Simulation summary

Formula, Symmetry, Functional, Result
tetragonal NiCuIn₄, P4/mmm, DFT (PBEsol), unit cell volume 118.2 Å³; number of atoms in the cell 6; volume per atom 19.71 Å³
tetragonal ThMn₂Ge₂, I4/mmm, DFT (r2SCAN), unit cell volume (Z = 2) 188.9 Å³; volume per atom 18.89 Å³
CoRh2O4, Fd-3m, DFT (r2SCAN), unit cell volume (56 atoms) 614.9 Å³; volume per atom 10.98 Å³
tetragonal Y₂BiO₂, I4/mmm, hybrid DFT (HSE06), volume of the conventional unit cell (Z = 2) 201.2 Å³